First-principles data

[r2SCAN] Sn4AuSr [Cmcm]: energy above hull = 103 meV/atom, cohesive energy = 3.35 eV/atom, states at Fermi level = 0.41 per eV per atom, unenhanced Sommerfeld coefficient = 5.82 mJ/(mol K²), density = 7.59 g/cm³, formation energy with spin-orbit coupling = -0.310 eV/atom
[r2SCAN] Nb3Sc2MgN6 [C2/m]: energy above hull = 110 meV/atom, cohesive energy = 6.39 eV/atom, states at Fermi level = 0.26 per eV per atom, unenhanced Sommerfeld coefficient = 7.3 mJ/(mol K²), density = 6.14 g/cm³
[r2SCAN] SnPd4SrAs2 [P4/mmm]: energy above hull = 51 meV/atom, cohesive energy = 4.07 eV/atom, states at Fermi level = 0.39 per eV per atom, unenhanced Sommerfeld coefficient = 7.28 mJ/(mol K²), density = 8.28 g/cm³, formation energy with spin-orbit coupling = -0.668 eV/atom
[r2SCAN] WMo3 [Cm]: energy above hull = 4 meV/atom, cohesive energy = 6.21 eV/atom, states at Fermi level = 0.47 per eV per atom, unenhanced Sommerfeld coefficient = 4.44 mJ/(mol K²), density = 12.47 g/cm³, formation energy with spin-orbit coupling = 0.004 eV/atom
[r2SCAN] Ni9CrHf2 [P4/mmm]: energy above hull = 47 meV/atom, cohesive energy = 5.13 eV/atom, states at Fermi level = 0.63 per eV per atom, unenhanced Sommerfeld coefficient = 17.8 mJ/(mol K²), density = 10.74 g/cm³, formation energy with spin-orbit coupling = -0.292 eV/atom
[r2SCAN] Zr2GaAl3 [R-3m]: energy above hull = 12 meV/atom, cohesive energy = 4.78 eV/atom, states at Fermi level = 0.20 per eV per atom, unenhanced Sommerfeld coefficient = 2.88 mJ/(mol K²), density = 5.31 g/cm³
[r2SCAN] Sc4Ru2In5 [P2/m]: energy above hull = 32 meV/atom, cohesive energy = 4.20 eV/atom, states at Fermi level = 0.62 per eV per atom, unenhanced Sommerfeld coefficient = 15.9 mJ/(mol K²), density = 6.83 g/cm³
[r2SCAN] Hf2RuAl3 [P63/mmc]: energy above hull = 0.0 meV/atom, cohesive energy = 5.62 eV/atom, states at Fermi level = 0.58 per eV per atom, unenhanced Sommerfeld coefficient = 8.22 mJ/(mol K²), density = 8.94 g/cm³, formation energy with spin-orbit coupling = -0.657 eV/atom
[r2SCAN] LuCd2 [P6/mmm]: energy above hull = 0.0 meV/atom, cohesive energy = 2.45 eV/atom, states at Fermi level = 0.57 per eV per atom, unenhanced Sommerfeld coefficient = 4.05 mJ/(mol K²), density = 9.60 g/cm³
[r2SCAN] SrMg2PtAu [I4mm]: energy above hull = 10 meV/atom, cohesive energy = 3.63 eV/atom, states at Fermi level = 0.38 per eV per atom, unenhanced Sommerfeld coefficient = 4.50 mJ/(mol K²), density = 7.77 g/cm³, formation energy with spin-orbit coupling = -0.749 eV/atom
[r2SCAN] CrFeAs4 [P2/m]: energy above hull = 28 meV/atom, cohesive energy = 3.45 eV/atom, states at Fermi level = 0.36 per eV per atom, unenhanced Sommerfeld coefficient = 5.04 mJ/(mol K²), density = 6.86 g/cm³
[r2SCAN] PdRuNb14 [Cmmm]: energy above hull = 24 meV/atom, cohesive energy = 6.38 eV/atom, states at Fermi level = 0.92 per eV per atom, unenhanced Sommerfeld coefficient = 34.9 mJ/(mol K²), density = 8.96 g/cm³
[r2SCAN] Pt4PdCo3 [Cmmm]: energy above hull = 19 meV/atom, cohesive energy = 5.24 eV/atom, states at Fermi level = 0.63 per eV per atom, unenhanced Sommerfeld coefficient = 11.92 mJ/(mol K²), density = 15.84 g/cm³, formation energy with spin-orbit coupling = -0.105 eV/atom
[r2SCAN] CoSnSb [Pmn21]: energy above hull = 100 meV/atom, cohesive energy = 3.47 eV/atom, states at Fermi level = 0.46 per eV per atom, unenhanced Sommerfeld coefficient = 3.21 mJ/(mol K²), density = 8.23 g/cm³, formation energy with spin-orbit coupling = 0.038 eV/atom
[r2SCAN] PtRh6Co [P4/mmm]: energy above hull = 34 meV/atom, cohesive energy = 5.38 eV/atom, states at Fermi level = 1.06 per eV per atom, unenhanced Sommerfeld coefficient = 20.00 mJ/(mol K²), density = 13.21 g/cm³, formation energy with spin-orbit coupling = -0.004 eV/atom
[r2SCAN] Ag2PtCa8 [C2/m]: energy above hull = 62 meV/atom, cohesive energy = 2.85 eV/atom, states at Fermi level = 0.84 per eV per atom, unenhanced Sommerfeld coefficient = 21.7 mJ/(mol K²), density = 3.57 g/cm³, formation energy with spin-orbit coupling = -0.295 eV/atom
[r2SCAN] V12RhAl3 [Pmmm]: energy above hull = 70 meV/atom, cohesive energy = 4.75 eV/atom, states at Fermi level = 1.16 per eV per atom, unenhanced Sommerfeld coefficient = 43.8 mJ/(mol K²), density = 6.09 g/cm³
[r2SCAN] PtCo2 [C2/m]: energy above hull = 47 meV/atom, cohesive energy = 5.12 eV/atom, states at Fermi level = 0.77 per eV per atom, unenhanced Sommerfeld coefficient = 5.43 mJ/(mol K²), density = 13.74 g/cm³, formation energy with spin-orbit coupling = -0.071 eV/atom
[r2SCAN] Pd3SrGe2 [Imma]: energy above hull = 11 meV/atom, cohesive energy = 4.33 eV/atom, states at Fermi level = 0.41 per eV per atom, unenhanced Sommerfeld coefficient = 5.82 mJ/(mol K²), density = 8.18 g/cm³
[r2SCAN] Am3O3S [R-3]: energy above hull = 39 meV/atom, cohesive energy = 5.52 eV/atom, states at Fermi level = 0.85 per eV per atom, unenhanced Sommerfeld coefficient = 14.00 mJ/(mol K²), density = 9.86 g/cm³, formation energy with spin-orbit coupling = -2.955 eV/atom
[r2SCAN] Al2Rh2Ca [P4/nmm]: energy above hull = 89 meV/atom, cohesive energy = 4.87 eV/atom, states at Fermi level = 0.36 per eV per atom, unenhanced Sommerfeld coefficient = 4.20 mJ/(mol K²), density = 5.53 g/cm³
[r2SCAN] V2Mn3Ru3 [R3m]: energy above hull = 39 meV/atom, cohesive energy = 4.97 eV/atom, states at Fermi level = 0.57 per eV per atom, unenhanced Sommerfeld coefficient = 10.80 mJ/(mol K²), density = 8.78 g/cm³
[r²SCAN+rVV10] Sn2AgAs3 [Cc]: energy above hull = 39 meV/atom, cohesive energy = 3.24 eV/atom, states at Fermi level = 0.015 per eV per atom, unenhanced Sommerfeld coefficient = 0.24 mJ/(mol K²), density = 5.77 g/cm³, formation energy with spin-orbit coupling = -0.026 eV/atom
[r2SCAN] Ta2AgAl3 [P63/mmc]: energy above hull = 13 meV/atom, cohesive energy = 5.20 eV/atom, states at Fermi level = 0.19 per eV per atom, unenhanced Sommerfeld coefficient = 2.64 mJ/(mol K²), density = 9.66 g/cm³, formation energy with spin-orbit coupling = -0.278 eV/atom
[r2SCAN] InAu2Sb [Pm]: energy above hull = 43 meV/atom, cohesive energy = 3.07 eV/atom, states at Fermi level = 0.39 per eV per atom, unenhanced Sommerfeld coefficient = 3.64 mJ/(mol K²), density = 11.85 g/cm³, formation energy with spin-orbit coupling = -0.124 eV/atom
[r2SCAN] Co2FeSc8 [C2/m]: energy above hull = 88 meV/atom, cohesive energy = 4.26 eV/atom, states at Fermi level = 1.09 per eV per atom, unenhanced Sommerfeld coefficient = 28.3 mJ/(mol K²), density = 4.18 g/cm³
[r2SCAN] Ir3Nb2Mg2 [R-3m]: energy above hull = 53 meV/atom, cohesive energy = 5.87 eV/atom, states at Fermi level = 0.32 per eV per atom, unenhanced Sommerfeld coefficient = 5.32 mJ/(mol K²), density = 10.92 g/cm³, formation energy with spin-orbit coupling = -0.490 eV/atom
[r2SCAN] La4O3N [Pm-3m]: energy above hull = 16 meV/atom, cohesive energy = 6.34 eV/atom, states at Fermi level = 0.37 per eV per atom, unenhanced Sommerfeld coefficient = 6.96 mJ/(mol K²), density = 7.36 g/cm³
[r2SCAN] InIrTi6 [Pm-3]: energy above hull = 43 meV/atom, cohesive energy = 5.07 eV/atom, states at Fermi level = 1.16 per eV per atom, unenhanced Sommerfeld coefficient = 21.84 mJ/(mol K²), density = 7.39 g/cm³, formation energy with spin-orbit coupling = -0.368 eV/atom
[r2SCAN] Ga5RhLa2 [Cmcm]: energy above hull = 120 meV/atom, cohesive energy = 4.14 eV/atom, states at Fermi level = 0.33 per eV per atom, unenhanced Sommerfeld coefficient = 6.24 mJ/(mol K²), density = 7.23 g/cm³
[r2SCAN] Ir6RhFe [P4/mmm]: energy above hull = 25 meV/atom, cohesive energy = 6.65 eV/atom, states at Fermi level = 0.84 per eV per atom, unenhanced Sommerfeld coefficient = 15.76 mJ/(mol K²), density = 19.55 g/cm³, formation energy with spin-orbit coupling = -0.058 eV/atom
[r2SCAN] CdLa5Si2 [I4/mcm]: energy above hull = 14 meV/atom, cohesive energy = 4.29 eV/atom, states at Fermi level = 0.88 per eV per atom, unenhanced Sommerfeld coefficient = 16.56 mJ/(mol K²), density = 5.87 g/cm³